Simulation summary

## As₃CuNa₃Zn₂ (P6̄2m)
r2SCAN+rVV10 results
net spin moment: 0.00 Bohr magnetons per atom